[DFT-r2SCAN] monoclinic MnZrScSi2 (C2/m, #12): (ρλ)_max (worst transport axis) = 59.9 ×10⁻¹⁶ Ω m²
[DFT-r2SCAN] tetragonal AuCo2Ti2 (P4/mbm, #127): (ρλ)_max (worst transport axis) = 21.1 ×10⁻¹⁶ Ω m²
[DFT-r2SCAN] monoclinic Al4Au2Sc3 (C2/m, #12): (ρλ)_max (worst transport axis) = 21.6 ×10⁻¹⁶ Ω m²
[DFT-r2SCAN] Zr3Pd2Pt (P21/m): (ρλ)_max (worst transport axis) = 26.9 ×10⁻¹⁶ Ω m²
[DFT-r2SCAN] orthorhombic Ni4NaS2 (Cmmm, #65): (ρλ)_max (worst transport axis) = 234 ×10⁻¹⁶ Ω m²
[DFT-r2SCAN] tetragonal Au6NiMg (P4/mmm, #123): (ρλ)_max (worst transport axis) = 12.8 ×10⁻¹⁶ Ω m², transport spin polarisation = 21 %
[DFT-r2SCAN] tetragonal CuZr4As (P4/mcc, #124): (ρλ)_max (worst transport axis) = 23.5 ×10⁻¹⁶ Ω m²
[DFT-r2SCAN] tetragonal GaLa8Ge5 (I-4, #82): (ρλ)_max (worst transport axis) = 59.7 ×10⁻¹⁶ Ω m², transport spin polarisation = -16 %
[DFT-r2SCAN] tetragonal RhCoLaSi2 (I-4m2, #119): (ρλ)_max (worst transport axis) = 18.3 ×10⁻¹⁶ Ω m²
[DFT-r2SCAN] rhombohedral CuPd4SrSb2 (R-3m, #166): (ρλ)_max (worst transport axis) = 31.2 ×10⁻¹⁶ Ω m²
[DFT-r2SCAN] monoclinic Ni3BaGe2 (C2/m, #12): (ρλ)_max (worst transport axis) = 40.0 ×10⁻¹⁶ Ω m²
[DFT-r2SCAN] monoclinic IrMgCa4 (C2/c, #15): (ρλ)_max (worst transport axis) = 27.3 ×10⁻¹⁶ Ω m²